Calculated properties

When Na2In2SiS6 in Cc (on the r2SCAN structure) is calculated with G0W0 and the Bethe-Salpeter equation, for the lowest exciton, which may be dark or indirect, the calculated optical bandgap is 3.80 eV. Measurements on it find a band gap of 3.27 eV (monoclinic).